DFT results

Y2Pt4Ga3Ge [P-4m2] by r2SCAN -> DOS at the Fermi level 0.29 per eV per atom
Ca2TmPaO6 [R3] by HSE06 (remark: 4f levels left out) -> theoretical band gap Eg 5.41 eV
HfPd9Sn2 [P4/mmm], neutral Pd vacancy (site 3 of 4), 24-atom cell, from the pure elements by r2SCAN -> energy of formation 1.39 eV
Sc2S3 [Fddd] by an optimally tuned hybrid (PBE-based) -> theoretical lowest direct band gap minus fundamental band gap from the optimally tuned hybrid 0.03 eV, tuned amount of Fock exchange in the short range 30.0 %, mean-square spread of the Wannier orbital chosen for optimal tuning 2.22 Å²
YHfZr2 [P4/mmm] by PBEsol (remark: without LO-TO splitting) -> highest Γ-point phonon frequency 173 cm^-1
LiHfIrGe [F-43m] by PBEsol -> minimum optical phonon frequency ω_min at the Γ point (imaginary modes negative) 164.6 cm^-1, average ε∞ 16.81, zero-frequency electronic refractive index (directional average) 4.100, Δn (ne − no) 0.000
RbNaI2O6 [Pm] by LDA -> atomic volume 16.3 Å³ per atom
Ir on Ga2AsSb(001) by r²SCAN with HSE06 band edges (remark: this method failed a lab check: a barrier's change between two contacts on one III–V crystal; this method failed a lab check: a barrier's change between two nitrides or other such compounds on Si or Ge) -> n-type Schottky barrier -0.21 eV, p-type Schottky barrier 0.63 eV